Computed values

compound & space group & case & functional & remark & electronic density of states near the Fermi level (within about 0.2 eV) [states/eV per atom] \\
\hline
YPdAg4 & R3m & - & DFT-r2SCAN & - & 0.534 \\
Pt2Te & P6_3/mmc, #194 & ε_[1-100] = +4.5%, uniaxial & vdW-DF-cx & - & 0.511 \\
TaMoRuRh5 & Pmm2, #25 & - & DFT (LDA) & - & 0.579 \\
Mg5InSi & P4/mmm & - & r2SCAN+D3(BJ) & doubtful: the k-mesh, or the interpolation on it, may be too coarse & 0.299 \\